Computed values

[r2SCAN+rVV10] Ag2BaGeTe4 [I222, #23]: shear modulus = 12 GPa, Young's modulus = 33 GPa
[DFT-PBE] GdZrN2 [R-3m, #166]: shear modulus = 138.6 GPa, Young's modulus = 337 GPa
[r2SCAN+rVV10] CsCd4Sb3 [P4/mmm, #123]: shear modulus = 13 GPa, Young's modulus = 34 GPa
[DFT-r2SCAN] hexagonal WC [P-6m2], no spin: shear modulus = 297 GPa, Young's modulus = 715 GPa [experiment: WC (P-6m2): shear modulus 265 GPa, Young's modulus 710 GPa]
[DFT-PBE] Y3Rh [Pnma, #62]: shear modulus = 17 GPa, Young's modulus = 47 GPa
[DFT-PBE] LiNi2Ga [I4/mmm]: shear modulus = 56 GPa, Young's modulus = 146 GPa
[DFT-r2SCAN] Ca2EuB6 [P6/mmm]: shear modulus = 94 GPa, Young's modulus = 224 GPa
[DFT-r2SCAN] Gd3SnC [Pm-3m]: shear modulus = 58 GPa, Young's modulus = 141 GPa